Computed values

We ran SevenNet-l3i5 (machine-learned potential) on tetragonal As2MoNi9 (#123) and found that its unit cell volume is 137.5 Å³ and its number of atoms in the cell is 12.
When monoclinic Ag4GaIn3O32Se8 (#12) is calculated with r²SCANh, the unit-cell volume is 1367 Å³ and the number of atoms in the cell is 96.
We ran r²SCAN on Ti3ReCo2 (P4/mmm) and found that its unit cell volume (6 atoms) is 81.97 Å³.
When tetragonal AsScY (#129) is calculated with r²SCAN, the cell volume V is 133.7 Å³ and the number of atoms in the cell is 6.
We ran HSE06 on Li2Ba2SbBi (P-6m2) and found that its unit cell volume is 195.1 Å³, its number of atoms in the cell is 6 and its volume per atom is 32.51 Å³.
We ran PET-OMat-S (machine-learned potential) on rhombohedral C2CrN3Ti4 (#160) and found that its volume of the unit cell (hexagonal axes) is 290.0 Å³ and its number of formula units Z is 3.
We ran r²SCAN on α-Sn and found that its conventional cell volume is 283.1 Å³ and its number of atoms in the cell is 8.
We ran r²SCAN+rVV10 on Mo2Zn9Ga3 (P-3m1) and found that its unit cell volume (Z = 1) is 218.5 Å³.